Calculated properties

MgZnSi in P63/mmc by r2SCAN+SOC → cell volume (Z = 2) 106.9 Å³, volume per atom 17.82 Å³
As7 Pt2 Rh12 in No. 148 by r2SCAN → cell volume (hexagonal axes) 979.0 Å³, number of atoms in the cell 63